Simulation summary

With r²SCAN with spin–orbit coupling, we obtain for Cs3Rb2Br5 (C2/m) a valence-band spin-splitting energy of 0.00 meV, an α (VB spin splitting) of 0.00 eV Å, a SOC-induced conduction-band spin splitting of 0.00 meV and a SOC-induced spin-splitting parameter α (conduction band) of 0.00 eV Å.
With r2SCAN, we obtain for HfNiGa2 (Cmcm) an imaginary part of the interband dielectric function at 0.5 eV of 21, an imaginary part of the interband dielectric function at 0.75 eV of 22, an imaginary part of the interband dielectric function at 1 eV of 23, an imaginary part of the interband dielectric function at 1.25 eV of 28, an imaginary part of the interband dielectric function at 1.5 eV of 31 and an imaginary part of the interband dielectric function at 2 eV of 21.
With r2SCAN, we obtain for ScIn(BO3)2 (R-3) a d_NN(B–O) of 1.38 Å, a d_NN(Sc–O) of 2.12 Å and a d_NN(In–O) of 2.18 Å.
With r²SCAN+rVV10 shifted to the HSE06 gap, we obtain for Rb2Np2SnSe6 (rubidium neptunium tin selenide) (#12) a static index of refraction (electronic only) of 2.52, a clamped-ion dielectric permittivity ε(∞) of 6.33, a n(589 nm) of 2.61, a static electronic birefringence of 0.408, a birefringence at 589 nm of 0.409 and a direct absorption onset at α = 1 μm⁻¹ of 1.46 eV.
Calculations on La3Ir2 (P-3m1) with r2SCAN yield a lanthanum 5d density of states at the Fermi energy per eV per lanthanum atom of 0.67, a lanthanum 4f density of states at the Fermi energy per eV per lanthanum atom of 0.063 and an iridium 5d density of states at the Fermi energy per eV per iridium atom of 0.22.
With r2SCAN, we obtain for intermetallic MgTaCoRu (#216) a g(E_F) of 0.18 per eV per atom.
With r²SCAN+rVV10, we obtain for Ca3P2 (calcium phosphide) (#12) (at 300 K) a phonon frequency below which 50% of the heat is carried of 51 cm^-1 and a phonon frequency below which 90% of the heat is carried of 158 cm^-1.
Calculations on Sr2AuP2 (strontium gold phosphide) (#12) with r²SCAN+rVV10 yield a closest P–P contact distance of 2.25 Å, a d_NN(Au–P) of 2.46 Å and a d_NN(Sr–P) of 3.05 Å.
Calculations on full-Heusler AuBiSr2 with PBEsol yield a volume of 30 Å³ per atom.
With HSE06, we obtain for intermetallic Rh7Co (#225) (remark: not the ground state) a DOS within ~0.2 eV of E_F of 0.675 states/eV per atom, a spin polarization near the Fermi level of 4.83 %, a Hill shear modulus of 153.1 GPa, an E_VRH of 384.6 GPa, a C11 of 410.8 GPa and a C12 of 188.3 GPa.
With r²SCAN+rVV10 with HSE06 band edges, we obtain for cubic K2Pt (110) on tetragonal CuGaS2 (110) a band offset VBM(K2Pt) − VBM(CuGaS2) of 0.000760 eV and a band offset CBM(K2Pt) − CBM(CuGaS2) of -0.358 eV.
Calculations on CuGa2MnRh2Ti2 (#115) with r2SCAN yield an intrinsic resistivity at 300 K of 25 uOhm cm.
With r²SCAN+U, we obtain for Na2CeCl5 (sodium cerium chloride) (#63) a spin splitting between the valence band edges of 1.69 eV and an energy separation between the spin-up and spin-down conduction band minima of 0.84 eV.
With PET-OMat-S (machine-learned potential), we obtain for AlAsGa2Sb2 (#156) a volume of 28 Å³ per atom.
With r²SCAN with spin–orbit coupling, we obtain for electrons in CaMg2ZnF8 (Cmmm) a Seebeck coefficient α for a doping density of 1e+18/cm³ at 300 K of -419 μV K⁻¹, a Seebeck coefficient α for a doping density of 1e+19/cm³ at 300 K of -227 μV K⁻¹ and a Seebeck coefficient α for a doping density of 1e+20/cm³ at 300 K of -76 μV K⁻¹.
With r2SCAN, we obtain for LaCu6Ge2 (lanthanum copper germanide) (#123) a free-carrier plasma frequency of 5.11 eV, a Fermi velocity v_F (rms) of 6.64 ×10⁵ m/s, a ρ_0λ product of 13.3 ×10⁻¹⁶ Ω m², a minimum plasma frequency of 4.94 eV, a largest principal value of ω_p of 5.45 eV and a resistivity scaling figure of merit ρλ for the best axis of 12.7 ×10⁻¹⁶ Ω m².